Task: estimate the GGA-PBE result for LaGeAlTiO6 (space group F-43m).
Answer: unit cell volume (Z = 4) 452.9 Å³

Task: estimate the SCAN result for Al1 Bi1 La2 O6 (space group No. 187).
Answer: unit cell volume 156.8 Å³ and number of atoms in the cell 10

Task: estimate the PET-OMat-S (machine-learned potential) result for Fe7 Zr2 (space group No. 12).
Answer: unit-cell volume 245.3 Å³, number of formula units Z 2 and volume per atom 13.63 Å³

Q: What does r2SCAN meta-GGA give for Br1 F1 Fr3 H1 (space group No. 12)?
A: The unit cell volume is 922.0 Å³ and the number of formula units Z is 4.